Calculated properties

PBEsol+DMFT at 600 K with a fixed double counting predicts that MoMnP [Pnma] has a magnetic-ion PDOS normalized to the total DOS at the poorer DMFT gap edge (0 when the gap is absent or determined by a wide band) of 0.00 %.